First-principles data

Compound; Space group; Theory; Result
Nb₂Hg₂O₇; Fd3̄m, no. 227; r2SCAN+rVV10; "volume of the conventional unit cell (Z = 8) 1142 Å³; volume per atom 12.98 Å³"
GaCuTe₂; R3̄m, no. 166; PBE; "volume of the conventional unit cell (hexagonal axes) 276.2 Å³; number of formula units Z 3"